First-principles data

* Rb3TmF6 (space group Fm-3m, No. 225): r²SCAN volume of the unit cell 852.8 Å³, number of atoms in the cell 40, volume per atom 21.32 Å³
* Ca2GdIr (space group Cmcm, No. 63): HSE03 cell volume (16 atoms) 481.8 Å³
* Rb2CaZrSe4 (space group P2/m, No. 10): r²SCAN+rVV10 volume of the conventional unit cell (Z = 1) 232.6 Å³, volume per atom 29.07 Å³
* NaLi3Sr2Se4 (space group Cm, No. 8): PET-MAD-S 1.6 (machine-learned potential) cell volume V 488.6 Å³, number of formula units Z 2